DFT results

Compound, Space group, Theory, Result
MgMo9Zn7Al18Ge, P1, DFT-r2SCAN, volume of the conventional unit cell 545.4 Å³; number of formula units Z 1
IrRh2S8, P-1, DFT-r2SCAN, unit cell volume 183.7 Å³; number of atoms in the cell 11
WMo2Se6, Cm, r²SCAN+D4, volume of the conventional unit cell (Z = 2) 376.9 Å³
SrGa2S4, Fddd, HSEsol, volume of the unit cell (224 atoms) 5134 Å³
CoSbF6, P-1, r²SCAN+U+rVV10, unit cell volume 451.8 Å³; number of formula units Z 4
Hf3Ti2C5, Immm, DFT-r2SCAN, cell volume 231.7 Å³; number of atoms in the cell 20
Zn3As2, P42/nmc, DFT-PBEsol, cell volume (40 atoms) 797.6 Å³; volume per atom 19.94 Å³
AgAlSnTe4, I-4, BEEF-vdW, conventional cell volume (14 atoms) 496.3 Å³
InAl4P5, R3m, SevenNet-l3i5 (machine-learned potential), unit cell volume (hexagonal axes) 653.6 Å³; number of atoms in the cell 30; volume per atom 21.79 Å³
Ti6VIn, R-3m, DFT-r2SCAN, unit cell volume (hexagonal axes) 427.0 Å³; number of formula units Z 3
wurtzite-stannite Cu2CdGeS4, Pmn21, DFT-r2SCAN, conventional cell volume 316.6 Å³; number of formula units Z 2; volume per atom 19.79 Å³
SrZrF6, Fm-3m, DFT-r2SCAN, unit cell volume 696.5 Å³; number of formula units Z 4; volume per atom 21.77 Å³
Rb2HgSe2, C2/m, DFT-PBEsol, unit cell volume (Z = 2) 381.4 Å³
Fe(OH)3, R3c, r²SCAN+U+rVV10, "unit-cell volume (hexagonal axes, 42 atoms) 324.2 Å³"
RhCuAl4, I422, DFT (LDA), cell volume (12 atoms) 174.8 Å³
AgSb2S4, R-3m, r²SCAN+D3(BJ), unit-cell volume (hexagonal axes) 460.4 Å³; number of atoms in the cell 21
BaSrTa2O6, Amm2, PET-MAD-S 1.6 (machine-learned potential), unit cell volume 266.9 Å³; number of formula units Z 2
ErRhSn, P-62m, DFT-r2SCAN, volume of the conventional unit cell (9 atoms) 184.0 Å³
LiNaMoSe4, I-4, DFT-r2SCAN, conventional cell volume 450.8 Å³; number of atoms in the cell 14
NaK3S2, P-4m2, MACE-MPA-0 (machine-learned potential), unit-cell volume 192.0 Å³; number of formula units Z 1
Ag2TlAlS4, I-4, OFR2, unit cell volume 367.1 Å³; number of formula units Z 2
Zr3Nb2Ir3, P63/mcm, DFT-r2SCAN, conventional cell volume (Z = 2) 294.9 Å³
BaCuO2, Cmmm, N12, cell volume V (Z = 4) 240.3 Å³; volume per atom 15.02 Å³
Tl2Cu2SnS4, Ibam, r²SCAN+rVV10, unit cell volume (36 atoms) 805.3 Å³